r2SCAN gives wurtzite ZnSe (300 K) a Λ_median of heat-carrying phonons of 100 nm, a κ-weighted median phonon speed of 2.2 km s⁻¹ and a median phonon lifetime (heat-carrying modes) of 39 ps.
r2SCAN+rVV10 gives the Al2Cu2TeSe3 (112) surface (Fmm2, No. 42) (remark: a learned potential puts a cut that couldn't be used 0.12 J/m² lower) a surface ionization potential (semilocal DFT) of 5.04 eV and a surface electron affinity (semilocal DFT) of 3.83 eV.
r2SCAN predicts that ZnRhY (Cmcm, No. 63) has an interband contribution to ε_2 at 0.5 eV of 82, an interband contribution to ε_2 at 0.75 eV of 48, an interband contribution to ε_2 at 1 eV of 26, an interband contribution to ε_2 at 1.25 eV of 17, an interband contribution to ε_2 at 1.5 eV of 14 and an interband contribution to ε_2 at 2 eV of 15.
r2SCAN predicts that In4Au3 (C2/m, No. 12) (remark: metallic, and in good metals electrons carry most of the heat) has a bulk modulus divided by modulus of rigidity of 4.17, a longitudinal speed of sound of 3.11 km s⁻¹, a transverse elastic wave velocity v_t of 1.33 km s⁻¹, an average sound velocity of 1.50 km s⁻¹, a θ_D of 157 K and a minimal lattice thermal conductivity (k_min) of 0.40 W/(m K).
spin-polarised G0W0 from r2SCAN (with PBEsol+U's spin-orbit coupling added) gives pseudobrookite TiFe2O5 (start: r²SCAN) a spin–orbit-corrected G₀W₀(r²SCAN) bandgap of 2.84 eV, an exchange splitting of the conduction band edge from G0W0 on top of r2SCAN including spin-orbit coupling of 0.00 eV and an E(lowest empty d) − E_CBM (G₀W₀/r²SCAN + SOC) of 0.00 eV.
r2SCAN gives Zn9AuRh2 (P4/mmm, No. 123) a reflectivity for light of wavelength 450 nm of 52 %, a reflectivity for light of wavelength 550 nm of 58 %, a reflectivity for light of wavelength 633 nm of 64 % and a reflectivity for light of wavelength 650 nm of 67 %.
r2SCAN+rVV10 predicts that TiAl(110) on top of Th(100) has a work per unit area to separate the interface into two free surfaces of 2.44 J/m2, a closest atomic contact across the interface of 2.97 Å and a contact potential V_c of 0.576 eV.
r2SCAN predicts that Sn3Rh4MnSr2 (P-4m2, No. 115) has a mean Bader effective charge Q_B of Sr of 1.41 e, a mean Bader effective charge Q_B of Mn of 0.64 e, a mean Bader effective charge Q_B of Rh of -1.01 e and a mean Bader effective charge Q_B of Sn of 0.19 e.
r2SCAN+U gives SnCu2AgF8 (C2/m, No. 12) an Ag 4d orbital occupancy per atom of 9.9, a centre of gravity of the occupied Ag 4d states with respect to the Fermi energy of -2.21 eV, a Cu 3d orbital occupancy per atom of 9.5, a centre of gravity of the occupied Cu 3d states with respect to the Fermi energy of -2.94 eV, a Sn 5s orbital occupancy per atom of 0.5 and a centre of gravity of the occupied Sn 5s states with respect to the Fermi energy of -10.02 eV.
MACE-MPA-0 (machine-learned potential) gives AlCu3Ta (Cmcm, No. 63) (remark: doubtful: it relaxed to a cell whose proportions differ from the given one's by over 8%) a volume of 13.9 Å3/atom.
r2SCAN gives Al2Cu4Zr3 (C2/m, No. 12) a Zr 4d PDOS at E_F (states/eV/Zr atom) of 1.34, a Cu 3d PDOS at E_F (states/eV/Cu atom) of 0.17 and an Al 3p PDOS at E_F (states/eV/Al atom) of 0.40.
r2SCAN+U predicts that Rh2CoTeO8 (Cmmm, No. 65) has a logarithmic volume derivative of the magnetic moment of 0.07 and a B of 195 GPa.
LDA predicts that VRb2F4 (I4/mmm, No. 139) (ε_biax = -1% in the (001) plane) has a net spin moment of 0.00 μ_B/atom.
r2SCAN gives a random alloy of Zr0.233Y0.767N (Fm-3m) an energy of mixing of -9.5 meV atom⁻¹, an enthalpic interaction parameter of -0.106 eV per shared site, a total spin moment per atom of 0.00 μ_B/atom, a calculated density of 6.18 g/cc and a relative volume of mixing ΔV_mix/V_Vegard of -0.9 %.
r2SCAN+rVV10 gives RuRb2I2Cl4 (C2/m, No. 12) an energy above the hull (EAH) of 25 meV atom⁻¹, an atomisation energy per atom of 3.14 eV atom⁻¹, a calculated density of 3.98 g/cc and a formation energy per atom including spin-orbit coupling of -1.306 eV atom⁻¹.
revPBE+D3 gives L12 Al3Sc a unit-cell parameter a of 4.023 Å. As measured, it has a = 4.1 Å (Cu3Au type).
r2SCAN predicts that La6RhIr (P-31c) has an unscreened plasma frequency of 2.14 eV, a Fermi velocity v_F (rms) of 2.28 ×10⁵ m/s, an electrical resistivity times electron MFP of 26.4 ×10⁻¹⁶ Ω m², a ħω_p,min of 1.78 eV, a max. plasma freq. of 2.73 eV and a product of resistivity and electron mean free path along the most favourable axis of 17.3 ×10⁻¹⁶ Ω m².
r2SCAN with HSE06 band edges predicts that Si on As's site in IrAs3 (Im-3) (in the growth that favours it most) has a formation energy at the VBM for charge state 0 of -0.07 eV and a formation energy at the VBM for charge state -1 of -0.07 eV.
r2SCAN+U predicts that IrFeSrO5 (P-1, No. 2) has a m_e* of 2.80 m_e.
RPA@r2SCAN predicts that Ti3TlN (Pm-3m) has a ΔH_f of -0.78 eV atom⁻¹.
r2SCAN with HSE06 band edges predicts that S on P's site in Li3P7 (P212121) (site 4a at 0.03 0.93 0.23, in the growth that favours it most) (remark: further charges may be stable) has a formation energy at the VBM for charge state +1 of 0.90 eV, a formation energy at the VBM for charge state 0 of 2.41 eV and a formation energy at the VBM for charge state -1 of 3.83 eV.
r2SCAN predicts that D024 Pt3Zr has an interband contribution to ε_2 at 3 eV of 30 and an interband contribution to ε_2 at 5 eV of 12.
PET-MAD-S 1.6 (machine-learned potential) predicts that V3W5 (Im-3m) has a longitudinal acoustic velocity (polycrystalline average) of 4.774 km s⁻¹, an isotropic aggregate V_S of 2.510 km s⁻¹ and a Debye characteristic temperature from elastic data of 339.0 K.
r2SCAN predicts that AuTiS2 (P63/mmc) has an energy above the hull (EAH) of 49 meV atom⁻¹, an atomisation energy per atom of 4.58 eV atom⁻¹, a calculated density of 6.73 g/cc and a formation energy per atom including spin-orbit coupling of -1.066 eV atom⁻¹.
r2SCAN with independent particles and HSE06's gap, where absorption reaches 1 per μm gives NaYTe4O10 (P42/nbc) (on the r2SCAN structure) a calculated optical energy gap of 4.54 eV.
r2SCAN predicts that SiO2 (C222_1, No. 20) has a Si 3p orbital occupancy per atom of 0.9, a centroid of the occupied Si 3p PDOS (E_VBM = 0) of -4.61 eV, an O 2p orbital occupancy per atom of 5.2 and a centroid of the occupied O 2p PDOS (E_VBM = 0) of -2.72 eV.
r2SCAN with HSE06 band edges gives O vacancy in NaBa3TaO6 (R-3c) (remark: further charges may be stable) a (2+/+) CTL above the VBM of 3.06 eV, a (2+/+) CTL below the CBM of 1.86 eV, a (+/0) CTL above the VBM of 4.14 eV and a (+/0) CTL below the CBM of 0.78 eV.
r2SCAN+U gives PuNaRb2Br5 (Cmc2_1, No. 36) a mean Bader effective charge Q_B of Rb of 0.85 e, a mean Bader effective charge Q_B of Na of 0.87 e, a mean Bader effective charge Q_B of Pu of 1.50 e and a mean Bader effective charge Q_B of Br of -0.82 e.
r2SCAN gives IrNiFe2 (I4/mmm, No. 139) an unscreened free-carrier plasma energy ħω_p of 4.26 eV, an unscreened plasma energy (minimum over polarisation directions) of 3.41 eV, a lowest plasmon energy ħω_pl of 23.95 eV, a solar-weighted absorptance of an optically thick sample of 35 %, a visible light transmittance of a 10 nm film of 9 % and a spectral width of the indefinite-permittivity range of 0.00 eV.
r2SCAN gives Rh2Ba2Si (C2/c, No. 15) an unscreened free-carrier plasma energy ħω_p of 2.82 eV, an unscreened plasma energy (minimum over polarisation directions) of 1.89 eV, a lowest plasmon energy ħω_pl of 10.44 eV, a solar-weighted absorptance of an optically thick sample of 49 %, a visible light transmittance of a 10 nm film of 29 % and a spectral width of the indefinite-permittivity range of 0.00 eV.
fully quasi-harmonic phonons in HSE06 (with r2SCAN's k-mesh correction) predicts that defect chalcopyrite Al2ZnTe4 has an average linear thermal expansion coefficient at 300 K (HSE06, full QHA) of 9.0 ppm/K.
r2SCAN gives Pt2MnMo (P4/mmm, No. 123) an interband contribution to ε_2 at 0.5 eV of 42, an interband contribution to ε_2 at 0.75 eV of 49, an interband contribution to ε_2 at 1 eV of 59, an interband contribution to ε_2 at 1.25 eV of 56, an interband contribution to ε_2 at 1.5 eV of 47 and an interband contribution to ε_2 at 2 eV of 33.